elpasolite Rb2NaAlF6 (Fm-3m)
functional: DFT-r2SCAN
mean on site force constant (Rb): 54 N/m
mean on site force constant (Na): 57 N/m
mean on site force constant (Al): 379 N/m
mean on site force constant (F): 116 N/m

Ba2SrF6 (Immm)
functional: DFT-r2SCAN
mean on site force constant (Ba): 123 N/m
mean on site force constant (Sr): 112 N/m
mean on site force constant (F): 61 N/m

olivine-type CaYGaO4
functional: DFT-r2SCAN
mean on site force constant (Ca): 160 N/m
mean on site force constant (Y): 217 N/m
mean on site force constant (Ga): 370 N/m
mean on site force constant (O): 191 N/m

Mg2ScTaO6 (R3)
functional: DFT-r2SCAN
mean on site force constant (Mg): 165 N/m
mean on site force constant (Sc): 267 N/m
mean on site force constant (Ta): 532 N/m
mean on site force constant (O): 219 N/m

D019 Fe3Sn (P63/mmc)
functional: DFT-r2SCAN
mean on site force constant (Fe): 117 N/m
mean on site force constant (Sn): 157 N/m

Na2Mn3Cl8 (R-3m)
functional: r²SCAN+U
mean on site force constant (Na): 28 N/m
mean on site force constant (Mn): 87 N/m
mean on site force constant (Cl): 61 N/m

Sr2YMoO6 (P2_1/c)
functional: r²SCAN+U
mean on site force constant (Sr): 102 N/m
mean on site force constant (Y): 261 N/m
mean on site force constant (Mo): 479 N/m
mean on site force constant (O): 166 N/m

BiGeF7 (P2_1)
functional: DFT-r2SCAN
mean on site force constant (Bi): 201 N/m
mean on site force constant (Ge): 578 N/m
mean on site force constant (F): 136 N/m

FeTaO4 (P2/c)
functional: r²SCAN+U
mean on site force constant (Fe): 224 N/m
mean on site force constant (Ta): 501 N/m
mean on site force constant (O): 229 N/m

YCrTeO6 (P-31c)
functional: r²SCAN+U
mean on site force constant (Y): 181 N/m
mean on site force constant (Cr): 402 N/m
mean on site force constant (Te): 754 N/m
mean on site force constant (O): 238 N/m

TiO2-B
functional: DFT-r2SCAN
mean on site force constant (Ti): 373 N/m
mean on site force constant (O): 220 N/m

SrTi(PO4)2 (C2/c)
functional: DFT-r2SCAN
mean on site force constant (Sr): 85 N/m
mean on site force constant (Ti): 392 N/m
mean on site force constant (P): 993 N/m
mean on site force constant (O): 343 N/m

Ca5Mn4O9 (Cm)
functional: r²SCAN+U
mean on site force constant (Ca): 171 N/m
mean on site force constant (Mn): 105 N/m
mean on site force constant (O): 124 N/m

Ca5Ga2N4 (Cmce)
functional: DFT-r2SCAN
mean on site force constant (Ca): 113 N/m
mean on site force constant (Ga): 156 N/m
mean on site force constant (N): 144 N/m

Cs2NaBi (P6_3/mmc)
functional: r²SCAN+rVV10
mean on site force constant (Cs): 23 N/m
mean on site force constant (Na): 20 N/m
mean on site force constant (Bi): 37 N/m

heidornite (Na2Ca3B5O8(SO4)2(OH)2Cl)
functional: DFT-r2SCAN
mean on site force constant (O): 407 N/m

Al2GeO4(OH)2 (C2/c)
functional: DFT-r2SCAN
mean on site force constant (Al): 339 N/m
mean on site force constant (Ge): 569 N/m
mean on site force constant (O): 356 N/m
mean on site force constant (H): 279 N/m

BiFe2ScO6 (R3)
functional: r²SCAN+U
mean on site force constant (Bi): 182 N/m
mean on site force constant (Fe): 234 N/m
mean on site force constant (Sc): 210 N/m
mean on site force constant (O): 164 N/m

MgInF5 (C2/c)
functional: DFT-r2SCAN
mean on site force constant (Mg): 205 N/m
mean on site force constant (In): 323 N/m
mean on site force constant (F): 128 N/m

LiNiPO4 (Cmcm)
functional: r²SCAN+U
mean on site force constant (Li): 66 N/m
mean on site force constant (Ni): 189 N/m
mean on site force constant (P): 1012 N/m
mean on site force constant (O): 343 N/m

CsFeF3 (C2/c)
functional: r²SCAN+U
mean on site force constant (Cs): 53 N/m
mean on site force constant (Fe): 170 N/m
mean on site force constant (F): 75 N/m

CaScS2F (P4/nmm)
functional: DFT-r2SCAN
mean on site force constant (Ca): 112 N/m
mean on site force constant (Sc): 132 N/m
mean on site force constant (S): 107 N/m
mean on site force constant (F): 102 N/m

LaCuFeO4(O2) (P1)
functional: r²SCAN+U
mean on site force constant (La): 184 N/m
mean on site force constant (Cu): 371 N/m
mean on site force constant (Fe): 273 N/m
mean on site force constant (O): 214 N/m

Ba3ScIrO6 (R-3c)
functional: DFT-r2SCAN
mean on site force constant (Ba): 114 N/m
mean on site force constant (Sc): 249 N/m
mean on site force constant (Ir): 513 N/m
mean on site force constant (O): 155 N/m

BaMgSe2 (Pnma)
functional: r²SCAN+rVV10
mean on site force constant (Ba): 72 N/m
mean on site force constant (Mg): 72 N/m
mean on site force constant (Se): 81 N/m

orthorhombic Cu2GeSe3 (Imm2)
functional: DFT-r2SCAN
mean on site force constant (Cu): 69 N/m
mean on site force constant (Ge): 161 N/m
mean on site force constant (Se): 131 N/m

Ba2ZnSb2 (Cmc2_1)
functional: r²SCAN+rVV10
mean on site force constant (Ba): 65 N/m
mean on site force constant (Zn): 45 N/m
mean on site force constant (Sb): 79 N/m

MgScO(BO3) (Pnma)
functional: DFT-r2SCAN
mean on site force constant (Mg): 158 N/m
mean on site force constant (Sc): 283 N/m
mean on site force constant (B): 621 N/m
mean on site force constant (O): 303 N/m

Cu2CdGeTe4 (I-42m)
functional: r²SCAN+rVV10
mean on site force constant (Cu): 71 N/m
mean on site force constant (Cd): 76 N/m
mean on site force constant (Ge): 152 N/m
mean on site force constant (Te): 124 N/m

LiYSiO4 (P2_1/c)
functional: DFT-r2SCAN
mean on site force constant (Li): 68 N/m
mean on site force constant (Y): 255 N/m
mean on site force constant (Si): 740 N/m
mean on site force constant (O): 281 N/m

WSeS (P-3m1)
functional: r²SCAN+rVV10
mean on site force constant (W): 407 N/m
mean on site force constant (Se): 214 N/m
mean on site force constant (S): 217 N/m

Ruddlesden-Popper SrSm2Al2O7
functional: DFT-r2SCAN
mean on site force constant (Sr): 135 N/m
mean on site force constant (Sm): 243 N/m
mean on site force constant (Al): 338 N/m
mean on site force constant (O): 210 N/m